DFT results

With r2SCAN shifted to the HSE06 gap, we obtain for orthorhombic Ca2InAlO5 (space group Cmc2_1) a static index of refraction (electronic only) of 1.85, an electronic dielectric constant of 3.44, a RI at 589 nm of 1.88, a Δn (long-wavelength limit) of 0.032, a birefringence at a wavelength of 589 nm of 0.033 and a Vd of 42.

With DFT (r2SCAN), we obtain for ordered Hf0.5Zr0.5O2 (space group Cmmm) an electric field gradient Vzz at Hf of 17.7 ×10²¹ V/m², a quadrupole asymmetry parameter for hafnium of 0.68, a magnitude of e²qQ/h at the Hf site of 1438 MHz, a Hf NQR frequency ν_NQR (highest line) of 293 MHz, an electric field gradient Vzz at Zr of 6.41 ×10²¹ V/m² and a quadrupole asymmetry parameter for zirconium of 0.83.

Calculations on orthorhombic NiCuAl (space group Cmcm) with DFT (r2SCAN) yield a worst-axis ρ0λ of 15.1 ×10⁻¹⁶ Ω m².

Calculations on cubic ZrRh3B (space group Pm-3m) with DFT (r2SCAN) yield a one-dimensional r.m.s. amplitude of vibration of zirconium atoms at 0 K of 0.037 angstrom, a one-dimensional r.m.s. amplitude of vibration of rhodium atoms at 0 K of 0.036 angstrom and a one-dimensional r.m.s. amplitude of vibration of boron atoms at 0 K of 0.055 angstrom.